DFT results

- CaCd$_2$La (space group Fm$\bar{3}$m): DFT (LDA) electronic density of states near the Fermi level (within about 0.2 eV) 0.699 states/eV per atom, Fermi velocity averaged over the Fermi surface 4.625 10⁵ m/s